1. Au2NbZr2Sc (space group P4/mmm, tetragonal): r2SCAN meta-GGA modulus of elasticity in shear 31 GPa, modulus of elasticity 85 GPa
2. L12 Cu3Au (space group Pm-3m): GGA-PBE modulus of elasticity in shear 46 GPa, modulus of elasticity 124 GPa [experimental value: Cu3Au (fcc, Fm-3m): Young's modulus = 114.74 GPa (polycrystal)]
3. Cu2S (space group Fm-3m), no spin: r2SCAN meta-GGA modulus of elasticity in shear 23 GPa, modulus of elasticity 64 GPa
4. Ge2ON2 (space group Cmc21): r2SCAN meta-GGA modulus of elasticity in shear 66 GPa, modulus of elasticity 157 GPa
5. TiRb2N2 (space group Ibam, orthorhombic): r2SCAN+rVV10 modulus of elasticity in shear 16 GPa, modulus of elasticity 42 GPa
6. AuRbO (space group I4/mmm, tetragonal): r2SCAN meta-GGA modulus of elasticity in shear 13 GPa, modulus of elasticity 34 GPa
7. EuNb3S6 (space group P6322): r2SCAN meta-GGA modulus of elasticity in shear 44 GPa, modulus of elasticity 109 GPa
8. half-Heusler LaPtBi (space group F-43m): r2SCAN+rVV10 modulus of elasticity in shear 37 GPa, modulus of elasticity 97 GPa
9. GaNiGe (space group F-43m, cubic): r2SCAN meta-GGA modulus of elasticity in shear 43 GPa, modulus of elasticity 116 GPa
10. Na2MnTe2 (space group Ibam): r2SCAN+rVV10 modulus of elasticity in shear 10 GPa
11. cubic perovskite sodium trifluoroberyllate: r2SCAN meta-GGA modulus of elasticity in shear 61.3 GPa, modulus of elasticity 156 GPa
12. NiMnGe (space group F-43m, cubic): r2SCAN meta-GGA modulus of elasticity in shear 49 GPa, modulus of elasticity 130 GPa
13. ThVB4 (space group Cmmm): r2SCAN meta-GGA modulus of elasticity in shear 192.2 GPa, modulus of elasticity 442 GPa
14. NiZrAs (space group P-62m, hexagonal): r2SCAN meta-GGA modulus of elasticity in shear 68 GPa, modulus of elasticity 178 GPa
15. AlMn2RbO6 (space group P2/m, monoclinic): r2SCAN+rVV10 modulus of elasticity in shear 41 GPa, modulus of elasticity 104 GPa
16. SnTiCuS4 (space group Imma, orthorhombic): GGA-PBE modulus of elasticity in shear 35 GPa, modulus of elasticity 91 GPa
17. rhenium oxytrichloride (ReOCl3) (space group C2/m, monoclinic): r2SCAN+rVV10 modulus of elasticity in shear 23 GPa, modulus of elasticity 56 GPa
18. RhGdO3 (space group Cmcm, orthorhombic): r2SCAN meta-GGA modulus of elasticity in shear 93.3 GPa, modulus of elasticity 244 GPa
19. Sn2Ti3O8 (space group R-3m, rhombohedral): r2SCAN+rVV10 modulus of elasticity in shear 29 GPa, modulus of elasticity 71 GPa
20. Ni2SiP (space group Pmn21, orthorhombic): r2SCAN meta-GGA modulus of elasticity in shear 60 GPa, modulus of elasticity 161 GPa
21. PtHfSe2S2 (space group R-3m): r2SCAN+D4 modulus of elasticity in shear 20.7 GPa, modulus of elasticity 52.2 GPa
22. BaYAgTe3 (space group Cmcm): r2SCAN+rVV10 modulus of elasticity in shear 21 GPa, modulus of elasticity 53 GPa
23. Al2MnBeO6 (space group P-1, triclinic): r2SCAN+U modulus of elasticity in shear 150 GPa, modulus of elasticity 368 GPa
24. Rh6NaSi4 (space group P-6m2, hexagonal): r2SCAN meta-GGA modulus of elasticity in shear 85 GPa, modulus of elasticity 224 GPa